r²SCAN gives BaZn4Sn3 in P4/mmm an energy above the convex hull of 57 meV per atom, an atomisation energy per atom of 2.46 eV atom⁻¹, a D(EF) of 0.30 per eV per atom, a γ_band of 5.68 mJ/(mol K²), a theoretical density of 6.51 g/cc and a formation energy with SOC of -0.252 eV atom⁻¹.